Simulation summary

- zinc-blende GaSb [F-43m], C on Sb's site, in the growth that favours it most: r²SCAN+rVV10 with HSE06 band edges energy of formation for net charge 0 with the electron chemical potential at the VBM 2.38 eV, energy of formation for net charge -1 with the electron chemical potential at the VBM 2.40 eV
- Yb2ScSbO6 [P2_1/c]: DFT-r2SCAN CIE 1976 lightness 33, CIELAB red-green coordinate a* 31, CIELAB b* (+ yellow, − blue) -11, C*ab 33
- BaAg2GeS4 [I-42m], (001) surface, ending in half a plane of Ag over 2 S: DFT-r2SCAN isotropic part of the surface stress tensor (positive for tension) 0.7 N/m
- CsCO2N5 [C2/c]: DFT-r2SCAN shear modulus of elasticity 6.4 GPa, Young modulus 16.7 GPa, Poisson's ratio ν 0.32, volumetric mass density 2.90 g/cm³, hydrostatic bulk modulus 15.2 GPa, universal anisotropic index 2.8
- PdZn3N [Pm-3m]: DFT (LDA) atomic volume 12.6 Å^3/atom
- Pb4HgBr8 [C2/m]: r²SCAN shifted to the HSE06 gap+SOC n(0) 2.26, electronic dielectric constant 5.11, refractive index n (λ = 589 nm) 2.51, birefringence Δn at long wavelengths 0.064, optical birefringence at 589 nm 0.120, threshold energy for direct absorption of 1 per micrometer 2.16 eV
- Au2HgSiS3Te [Cm], (001) in-plane biaxial strain of +1.5%: DFT-r2SCAN atomic volume 25.6 Å^3/atom
- ScGaGe2 [I4/mmm]: DFT-r2SCAN atomic volume 17.6 Å^3/atom
- HfTaCu2Ge4 [P4mm]: DFT-r2SCAN 5d-projected electron count per Hf site in the occupied bands 3.3, hafnium 5d band centre (filled states only, Fermi level at zero) -2.85 eV, 5d-projected electron count per Ta site in the occupied bands 4.2, tantalum 5d band centre (filled states only, Fermi level at zero) -2.91 eV, 3d-projected electron count per Cu site in the occupied bands 9.7, copper 3d band centre (filled states only, Fermi level at zero) -3.67 eV
- Ag4Zn3Al2 [P-1]: DFT-r2SCAN real part of the dielectric function at 633 nm -11, absorptive part ε2 of the complex permittivity for 633 nm light 28
- non-crystalline Hf–Si–O (16.7 at.% Hf, 16.7 at.% Si and 66.7 at.% O), holes trapped by the film itself, arithmetic mean over sites: DFT-HSE06 (remark: this method failed its lab check; a learned potential made the glass) effective correlation energy U for charge state +1 -0.12 eV
- Cr(BF4)Cl [C2/m]: DFT-HSE06 magnitude of the largest Cr magnetic moment within atomic spheres 3.17 Bohr magnetons
- MgTiGa2 [P4/mmm], uniaxial [001] strain of +1.6%, laterally clamped: DFT-r2SCAN lowest ω_opt(Γ) (< 0 if imaginary) 143.9 1/cm
- NbRuAs [F-43m], in the unit cell of NbRuSb: r²SCANh computed direct band gap 2.230 eV
- Mg2NiSn2 [C2/m]: DFT-r2SCAN Ni–Sn nearest-neighbor distance 2.56 Å, Mg–Ni nearest-neighbor distance 2.78 Å
- Hf2ZnGa [P4/mmm]: DFT-r2SCAN average Hf Bader charge 0.97 e, average Zn Bader charge -0.82 e, average Ga Bader charge -1.12 e
- Tl3OsCl7 [Cm]: r²SCAN+rVV10 Os–Cl nearest-neighbor distance 2.33 Å, Tl–Cl nearest-neighbor distance 2.77 Å
- In2CS [P-4m2]: DFT-r2SCAN formation energy per atom 0.02 eV per atom
- Zn3BeSe4 [P-43m]: DFT-HSE06 computed smallest direct gap 3.05 eV
- VPd14Pt [P4/mmm]: DFT-r2SCAN spontaneous magnetization 0.093 T, spin polarization ratio at the Fermi level -52 %
- Cu3(AsO4)2 [P-1]: DFT-r2SCAN valence-band hole effective mass at an angle of 8° to a 2.1 m_e, hole effective mass at 14° from the b axis 9.5 m_e, hole effective mass at 4° from the normal to the ab plane 46 m_e
- Cs2KBP2 [C2/m], T = 300 K: r²SCAN+rVV10 κph ∥ a 0.42 W m⁻¹ K⁻¹, phonon thermal conductivity along b 0.59 W m⁻¹ K⁻¹, LTC along the c-axis 0.43 W m⁻¹ K⁻¹
- Pr4Ga2O9 [P21/c], Mg on Pr's site, site 4e at 0.17 0.62 0.57, in the growth that favours it most: r²SCAN with HSE06 band edges energy of formation for net charge +2 with the electron chemical potential at the VBM 0.19 eV, energy of formation for net charge +1 with the electron chemical potential at the VBM 1.22 eV, energy of formation for net charge 0 with the electron chemical potential at the VBM 2.76 eV, energy of formation for net charge -1 with the electron chemical potential at the VBM 3.97 eV
- V3Mo3Sb2 [R32]: PET-OMat-S (machine-learned potential) shear modulus (VRH average) 95.70 GPa, Hill-averaged Young's modulus 246.4 GPa, elastic constant C11 318.9 GPa, elastic constant C12 130.9 GPa, elastic constant C13 131.6 GPa, elastic constant C33 314.5 GPa
- C4F6 [R-3m], at a pressure of 1.5 GPa: HSE06+D3 a-axis lattice constant 7.402 Å, c 7.808 Å, volumetric mass density 2.179 g/cm³, average nearest-neighbour interatomic distance 1.310 Å, shortest C nearest-neighbour distance 1.190 Å, longest C bond length in the first coordination shell 1.454 Å
- RbSc3F10 [Pmma], electron carriers: r²SCAN+SOC S at carrier concentration 1e+18 cm⁻³ and T = 600 K -775 uV/K, S at carrier concentration 1e+19 cm⁻³ and T = 600 K -576 uV/K, S at carrier concentration 1e+20 cm⁻³ and T = 600 K -380 uV/K, S at carrier concentration 1e+21 cm⁻³ and T = 600 K -192 uV/K
- α-FeP4 (0 0 1), P-terminated, with 2 P and P beneath, from the bulk band edges: DFT-r2SCAN E_vac − E_CBM 4.15 eV
- Tl6MnTaS8 [P-43m]: r²SCAN+rVV10 Mn–S nearest-neighbor distance 2.11 Å, Ta–S nearest-neighbor distance 2.27 Å, Tl–S nearest-neighbor distance 3.09 Å
- ScPd on InAlAs2(001): r²SCAN with HSE06 band edges (remark: this method failed its lab check) Schottky barrier Φn 0.32 eV, Schottky barrier Φp 1.04 eV
- Co7Ge [C2/m]: DFT-r2SCAN volumetric mass density 8.96 g/cm³, energy of cohesion 4.62 eV per atom, density of states at the Fermi level 0.80 per eV per atom
- LiBiMnCl6 [P-31c]: r²SCAN+U+rVV10 splitting between the top valence band and the next same-spin band 0.00 eV
- Zr7As2P2 [Imm2]: DFT-r2SCAN main component Vzz of the EFG tensor at P 2.59 ×10²¹ V/m², ηQ(P) 0.86